DFT results

Within DFT-HSE06, a neutral Sr vacancy (13-fold site) in Sr4Zn in I4/mmm (25-atom cell, Zn-rich) (remark: doubtful: it includes the strain energy of another functional's geometry) is found to have a defect formation energy of 1.0 eV.

LiNdGeO$_4$ in Pbcn, No. 60 was studied in DFT-r2SCAN, where its B$_0$ equals 137 GPa.

Within DFT-r2SCAN, Sc2AgAu2 in P4/mbm is found to have a density of states at the Fermi level with spin-orbit coupling of 0.57 per eV per atom.

YSc$_4$InN$_6$ in P2/m, No. 10 (lattice parameters set to YSc$_4$GaN$_6$ values) was studied in DFT-PBEsol, where its hole conductivity effective mass (directional harmonic mean) equals 0.351 mₑ.

NbNi$_4$ in I4/m, No. 87 (lattice parameters set to NbPt$_4$ values) was studied in DFT-PBEsol, where its lowest zone-centre optic mode frequency (negative when imaginary) equals -41.19 cm⁻¹.

Within DFT-r2SCAN, K$_2$BaPb$_4$ in C2/c, No. 15 is found to have a K 3p electron count per atom (filled states) of 6.0, a DOS-weighted average of E − E$_F$ over occupied K 3p states of -15.66 eV, a Ba 5p electron count per atom (filled states) of 6.0, a DOS-weighted average of E − E$_F$ over occupied Ba 5p states of -14.34 eV, a Pb 6s electron count per atom (filled states) of 1.7 and a DOS-weighted average of E − E$_F$ over occupied Pb 6s states of -8.31 eV.

RbBaNbS$_4$ in P2$_1$/m, No. 11 was studied in r2SCAN+rVV10, where its avg. Bader charge (Rb) equals 0.84 e, its avg. Bader charge (Ba) equals 1.50 e, its avg. Bader charge (Nb) equals 1.90 e and its avg. Bader charge (S) equals -1.06 e.

A self-trapped hole in BaZnSnS4 in Fdd2 was studied in r2SCAN+rVV10, where its polaron stabilization energy equals 0.15 eV, its level energy relative to the VBM (E − E$_{VBM}$) equals 0.77 eV and its lattice distortion energy equals 0.62 eV.

Within r2SCAN+U and HSE06, ZnCr$_2$SnO$_6$ in R3, No. 146 is found to have a static relative permittivity of 12.

The $\mathrm{V_{O}}$ defect in Ba$_3$(BO$_3$)P in P6$_3$/mmc, No. 194 was studied in r2SCAN with HSE06 band edges (remark: further charges may be stable), where its number of unpaired spins in charge state +2 equals 0.00, its number of unpaired spins in charge state +1 equals 1 and its number of unpaired spins in charge state 0 equals 0.00.

Within r2SCAN + spin-orbit coupling, mobile electrons in Sr$_3$Ta$_2$O$_8$ in C2/c, No. 15 is found to have an absolute Seebeck coefficient S(T = 600 K) at doping level N = 1e+18 cm⁻³ of -750 μV K⁻¹, an absolute Seebeck coefficient S(T = 600 K) at doping level N = 1e+19 cm⁻³ of -551 μV K⁻¹, an absolute Seebeck coefficient S(T = 600 K) at doping level N = 1e+20 cm⁻³ of -354 μV K⁻¹ and an absolute Seebeck coefficient S(T = 600 K) at doping level N = 1e+21 cm⁻³ of -159 μV K⁻¹.

Within r2SCAN+rVV10, C20H20O6 in P-1 is found to have an electron density-of-states effective mass of 4.8 mₑ, a 300 K effective density of conduction-band states N$_C$ of 2.6e+20 per cm³, an energy difference between the first and second conduction bands of 0.11 eV, a hole eff. mass of 9.7 mₑ, a hole density-of-states effective mass of 10 mₑ and an effective density of states at the valence band edge at room temperature of 8.1e+20 per cm³.

CN in Pnnm, No. 58 (+0.5% isotropic strain within the (010) plane) was studied in DFT-PBEsol, where its average volume per atom equals 6 Å^3/atom.

beta-PbO2 in P42/mnm was studied in r2SCAN + spin-orbit coupling (remark: The undoped crystal's own electrons and holes change the coefficient by 10 μV/K or more up to 10²⁰ per cm³ at 300 K, up to 10²¹ at 600 K and up to 10²¹ at 900 K, and the second set's often at heavier doping and lower temperature too. Those values, of which some even have their sign reversed, hang on the overlap, and on giving electrons and holes the same relaxation time. r2SCAN can close a real gap. HSE06 gives these bands a gap of 0.07 eV), where its intrinsic thermopower at room temperature with a scattering rate proportional to the density of states equals -165 μV K⁻¹, its intrinsic thermopower at 600 K with a scattering rate proportional to the density of states equals -98 μV K⁻¹ and its intrinsic thermopower at 900 K with a scattering rate proportional to the density of states equals -66 μV K⁻¹.

Within r2SCAN+U, Na3VF6 in P21/c is found to have a minimum vanadium–fluorine bond distance d$_{min}$ of 1.94 angstrom and a minimum sodium–fluorine bond distance d$_{min}$ of 2.21 angstrom.

Within r2SCAN+rVV10 shifted to the HSE06 gap, ZnInAsSe in R3m, No. 160 is found to have a calculated absorption onset energy minus bandgap of 0.07 eV, a direct absorption edge (α = 10 μm⁻¹) of 2.59 eV, a direct absorption coefficient at 589 nm of 4.8 per μm and an ideal solar cell efficiency for a 0.5 μm thick absorber with direct absorption only of 28.3 %.

Within r2SCAN and r2SCAN+rVV10, Sr$_5$OS$_4$ in I4, No. 79 is found to have a clamped-ion dielectric permittivity ε(∞) of 4.19, a vibrational part of the static dielectric constant of 9.16, an optical index n of 2.05, a birefringence of 0.002, a sub-gap reflectivity R of 0.118 and an electronic polarisability of 31.2 Å³ per formula unit.

Within DFT-r2SCAN, Ba$_2$Au$_3$Al$_4$As in P$\bar{4}$m2, No. 115 is found to have a calculated band-gap energy of 0.0 eV.

Within r2SCAN with HSE06 band edges, the $\mathrm{V_{O}}$ defect in Li$_8$Ta$_2$O$_9$ in P$\bar{1}$, No. 2 (most favourable growth environment for this defect, position 2i, (x, y, z) = (0.42, 0.36, 0.06)) is found to have a formation energy (E$_F$ = E$_g$/2) of -0.76 eV.

Ti$_6$PtGa$_5$ in Immm, No. 71 was studied in DFT-r2SCAN, where its (ρλ)_max (worst transport axis) equals 28.4 ×10⁻¹⁶ Ω m².

Ca$_2$MgNP in P4/mmm, No. 123 was studied in SevenNet-0 (machine-learned potential), where its average volume per atom equals 19 Å^3/atom.

Within r2SCAN+U, K$_2$SrNpO$_4$ in P2/m, No. 10 is found to have a calculated band-gap energy of 2.0 eV.

NbICl$_3$ in Immm, No. 71 was studied in r2SCAN+rVV10, where its Nb 4d electron count per atom (filled states) equals 3.8, its I 5p electron count per atom (filled states) equals 4.9, its I 5p-band center vs. VBM (occupied states) equals -2.36 eV, its Cl 3p electron count per atom (filled states) equals 5.3 and its Cl 3p-band center vs. VBM (occupied states) equals -3.02 eV.

Within DFT-r2SCAN, PuIrIn$_5$ in P4/mmm, No. 123 is found to have a density of states at the Fermi level with spin-orbit coupling of 0.69 per eV per atom.